First-principles data

- LiBeP (P4/nmm), Be vacancy, in the growth that favours it most: r²SCAN with HSE06 band edges formation energy with Fermi level in mid gap 0.62 eV
- Ca2ZnN2 (I4/mmm), N-on-Zn antisite (NZn), defect formation energy minimized over growth conditions: r²SCAN with HSE06 band edges (remark: further charges may be stable) formation energy with Fermi level in mid gap 1.99 eV
- 2H-WS2 (P63/mmc), Cl on S's site, in the growth that favours it most: r²SCAN+rVV10 with HSE06 band edges formation energy with Fermi level in mid gap 1.26 eV
- Bi2ZnZrO6 (R3), Sn on Bi's site, site 3a at 0 0 0.5, in the growth that favours it most: r²SCAN with HSE06 band edges formation energy with Fermi level in mid gap 1.15 eV
- C7H7NO6Sr (P-1), missing C atom (VC), 2i site at (0.18, 0.68, 0.91), in equilibrium with the host's decomposition products: r²SCAN+rVV10 with HSE06 band edges formation energy with Fermi level in mid gap 1.16 eV
- β-SnB4O7, Sb atom occupying a Sn lattice site (SbSn), defect formation energy minimized over growth conditions: r²SCAN with HSE06 band edges (remark: further charges may be stable) formation energy with Fermi level in mid gap 1.46 eV
- ordered CuIn0.5Al0.5Te2 (I-42m), missing Cu atom (VCu), defect formation energy minimized over growth conditions: r²SCAN+rVV10 with HSE06 band edges formation energy with Fermi level in mid gap -0.10 eV
- CsAsSe2 (Pbca), Br atom occupying a Se lattice site (BrSe), growth environment most conducive to this defect, lattice site 8c (0.14, 0.03, 0.42): r²SCAN+rVV10 with HSE06 band edges formation energy with Fermi level in mid gap 1.41 eV
- Y3AlO6 (Cmc21), Cl on O's site, site 4a at 0 0.45 0.71, in the growth that favours it most: r²SCAN with HSE06 band edges formation energy with Fermi level in mid gap 1.02 eV
- SrMg3TiN4 (I41/a), Ho atom occupying a Sr lattice site (HoSr), defect formation energy minimized over growth conditions: r²SCAN with HSE06 band edges (remark: further charges may be stable) formation energy with Fermi level in mid gap 0.90 eV
- CuZnGaSe3 (Cm), Ga vacancy, in the growth that favours it most: r²SCAN with HSE06 band edges (remark: further charges may be stable) formation energy with Fermi level in mid gap 1.10 eV
- Y3Cu3Sb4 (I-43d), Zr atom occupying an Y lattice site (ZrY), defect formation energy minimized over growth conditions: r²SCAN with HSE06 band edges formation energy with Fermi level in mid gap 0.60 eV
- ZnInPS (R3m), S-on-P antisite (SP), defect formation energy minimized over growth conditions: r²SCAN with HSE06 band edges formation energy with Fermi level in mid gap -0.07 eV
- BaGa2Se4 (Cccm), missing Ga atom (VGa), defect formation energy minimized over growth conditions: r²SCAN+rVV10 with HSE06 band edges formation energy with Fermi level in mid gap 2.20 eV
- Y2(CO3)3 (I213), interstitial H atom (H_i), defect formation energy minimized over growth conditions: r²SCAN with HSE06 band edges formation energy with Fermi level in mid gap 1.71 eV
- Ba2In2O5 (Ima2), missing Ba atom (VBa), defect formation energy minimized over growth conditions: r²SCAN with HSE06 band edges (remark: further charges may be stable) formation energy with Fermi level in mid gap 3.04 eV
- Ca4MgSi2N6 (Fddd), interstitial H atom (H_i), defect formation energy minimized over growth conditions: r²SCAN with HSE06 band edges formation energy with Fermi level in mid gap 1.19 eV
- In2Se3 (Cc), Fe on In's site, site 4a at 0.03 0.26 0.5, in the growth that favours it most: r²SCAN+rVV10 with HSE06 band edges formation energy with Fermi level in mid gap 0.46 eV
- cubic spinel ZnIn2O4, O interstitial (O_i), defect formation energy minimized over growth conditions: r²SCAN with HSE06 band edges formation energy with Fermi level in mid gap 3.12 eV
- wurtzite ZnTe, In atom occupying a Zn lattice site (InZn), defect formation energy minimized over growth conditions: r²SCAN+rVV10 with HSE06 band edges (remark: further charges may be stable) formation energy with Fermi level in mid gap 0.64 eV
- ordered CuIn0.5Al0.5S2 (I-4), Al-on-In antisite (AlIn), defect formation energy minimized over growth conditions: r²SCAN with HSE06 band edges formation energy with Fermi level in mid gap 0.06 eV
- CuBeGaSe3 (Cm), F atom occupying a Se lattice site (FSe), 2a site, fractional coordinates 0.49, 0, 0.73, growth limit where the defect forms most readily: r²SCAN with HSE06 band edges (remark: further charges may be stable) formation energy with Fermi level in mid gap 2.08 eV
- Cs3Al2Sb3 (P21/m), Sn atom occupying a Sb lattice site (SnSb), crystallographic site 2e at (0.32, 0.25, 0.46), synthesis conditions most favoring the defect: r²SCAN+rVV10 with HSE06 band edges formation energy with Fermi level in mid gap 0.57 eV
- AgCuCdSnSe4 (I-4), Li atom occupying a Cd lattice site (LiCd), defect formation energy minimized over growth conditions: r²SCAN+rVV10 with HSE06 band edges formation energy with Fermi level in mid gap 0.31 eV
- lithiowodginite (LiTa3O8), Ta-on-Li antisite (TaLi), defect formation energy minimized over growth conditions: r²SCAN with HSE06 band edges (remark: further charges may be stable) formation energy with Fermi level in mid gap -5.06 eV
- ordered Hf0.75Zr0.25S2 (R-3m), N atom occupying a S lattice site (NS), Wyckoff position 18h (0.17, 0.83, 0.09), at the chemical potential limit most favourable to the defect: r²SCAN+rVV10 with HSE06 band edges formation energy with Fermi level in mid gap 1.19 eV
- ScAlO3 perovskite (Pnma), Cr atom occupying a Sc lattice site (CrSc), defect formation energy minimized over growth conditions: r²SCAN with HSE06 band edges formation energy with Fermi level in mid gap 0.96 eV
- AgCuInGaTe4 (I-4), Sr atom occupying an Ag lattice site (SrAg), defect formation energy minimized over growth conditions: r²SCAN+rVV10 with HSE06 band edges formation energy with Fermi level in mid gap 1.75 eV
- Tb3WO6(BO3) (P63), F atom occupying an O lattice site (FO), growth environment most conducive to this defect, lattice site 6c (0.2, 0.73, 0.67): r²SCAN with HSE06 band edges (remark: further charges may be stable) formation energy with Fermi level in mid gap -0.64 eV
- CaBi2O4 (C2/m), Bi vacancy, in the growth that favours it most: r²SCAN with HSE06 band edges formation energy with Fermi level in mid gap 2.81 eV
- zinc-blende Ge0.5Si0.5 (F-43m), P atom occupying a Si lattice site (PSi), defect formation energy minimized over growth conditions: r²SCAN with HSE06 band edges (remark: further charges may be stable) formation energy with Fermi level in mid gap 0.69 eV
- Li3AlN2 (Ia-3), N-on-Al antisite (NAl), defect formation energy minimized over growth conditions: r²SCAN with HSE06 band edges formation energy with Fermi level in mid gap 5.28 eV